{"formula": "BaCuSn4", "sg": "Cmcm", "xc": "DFT (r2SCAN)", "states at the Fermi level per eV per atom of its element (Ba 5d)": 0.34, "states at the Fermi level per eV per atom of its element (Cu 3d)": 0.089, "states at the Fermi level per eV per atom of its element (Sn 5s)": 0.073, "states at the Fermi level per eV per atom of its element (Sn 5p)": 0.40}
{"formula": "Ta₈Fe", "sg": "I4/mmm", "xc": "DFT (r2SCAN)", "states at the Fermi level per eV per atom of its element (Ta 5d)": 0.89, "states at the Fermi level per eV per atom of its element (Fe 3d)": 0.74}
{"formula": "CsGaSnTe₃", "sg": "Cmcm", "xc": "r²SCAN+rVV10", "states at the Fermi level per eV per atom of its element (Ga 4s)": 0.035, "states at the Fermi level per eV per atom of its element (Ga 4p)": 0.017, "states at the Fermi level per eV per atom of its element (Sn 5s)": 0.067, "states at the Fermi level per eV per atom of its element (Sn 5p)": 0.038, "states at the Fermi level per eV per atom of its element (Te 5s)": 0.00, "states at the Fermi level per eV per atom of its element (Te 5p)": 0.056}
{"formula": "Co₂Sn₃", "sg": "R3̄c", "xc": "DFT (r2SCAN)", "states at the Fermi level per eV per atom of its element (Co 3d)": 0.54, "states at the Fermi level per eV per atom of its element (Sn 5s)": 0.043, "states at the Fermi level per eV per atom of its element (Sn 5p)": 0.23}